Calculated properties

With r2SCAN+rVV10, we obtain for monoclinic Rb₃Ho₂ErTe₆ [C2/m] a distance to the next valence band of 0.00 eV.
Calculations on monoclinic Ta₆NbW₃ [P2₁/m] with DFT (r2SCAN) yield a volume of 17.3 Å³ per atom.
With r2SCAN+rVV10 with HSE06 band edges, we obtain for interstitial H in As2Se3 [Pnma] (in the growth that favours it most) (remark: The perfect crystal gains by a distortion that a defect or a carrier set off in another calculation, so it is probably unstable at 0 K, and these numbers are for the undistorted form) a formation energy with Fermi level in mid gap of 1.02 eV.
With DFT (r2SCAN), we obtain for CrMn5 [Cmmm] a mean spins with what they induce (Cr) of 3.43 μB.
With r2SCAN+SOC, we obtain for monoclinic Sc₂Mn₂C₃ [C2/m] a magnetic anisotropy constant of 0.34 MJ/m³ and a magnetic anisotropy energy of 0.086 meV per magnetic atom.
With DFT (r2SCAN), we obtain for amorphous Cu69Hf31 (remark: a learned potential made the glass; this method failed its lab check) a total thermal conductivity (600 K) of 9.50 W/(m K).
Calculations on monoclinic NiBi₃ [P2₁/m] with r2SCAN+rVV10 yield a states at the Fermi level of 0.44 per eV per atom.
With DFT (r2SCAN), we obtain for tetragonal MnRu₄Al₅ [P4/mmm] a volume of 13.5 Å³ per atom.
Calculations on HoNiGe2 [Cmcm] with DFT (r2SCAN) yield an electrons per atom (filled shells, Ho 5d) of 2.2, a band centre from the Fermi level (filled shells, Ho 5d) of -3.00 eV, an electrons per atom (filled shells, Ni 3d) of 8.9, a band centre from the Fermi level (filled shells, Ni 3d) of -2.47 eV, an electrons per atom (filled shells, Ge 4s) of 1.3 and a band centre from the Fermi level (filled shells, Ge 4s) of -9.36 eV.
With DFT (r2SCAN), we obtain for rhombohedral Ca₈LaPd₆ [R3̄] a states at the Fermi level per eV per atom of its element (Ca 3d) of 0.26, a states at the Fermi level per eV per atom of its element (La 5d) of 0.45, a states at the Fermi level per eV per atom of its element (La 4f) of 0.062 and a states at the Fermi level per eV per atom of its element (Pd 4d) of 0.056.
Calculations on monoclinic MgTe₇ [C2] with DFT (r2SCAN) yield a shear modulus of 7 GPa and a Young's modulus of 19 GPa.
Calculations on tetragonal CoNi₆Cu [P4/mmm] with hybrid DFT (HSE06) yield a calculated band gap of 0.00 eV.
Calculations on trigonal CsMnScCl₆ [P312] with r2SCAN+U+rVV10 shifted to the HSE06 gap yield an onset of direct absorption at 1 per μm of 4.68 eV, a calculated onset above band gap of 0.03 eV, an onset of direct absorption at 10 per μm of 5.76 eV, a direct absorption at 589 nm of 0.00 per μm and an efficiency of an ideal solar cell 0.5 μm thick by direct absorption of 0.0 %.
With r2SCAN+rVV10, we obtain for orthorhombic CsGdBeTe₃ [Cmcm] a distance to the next valence band of its spin of 0.02 eV.
Calculations on U2I6Br [P1] with r2SCAN+U yield a site moments (Br) of -0.05 μB.
With DFT (r2SCAN), we obtain for hexagonal PuRhP [P6₃/mmc] a volume of 18.6 Å³ per atom.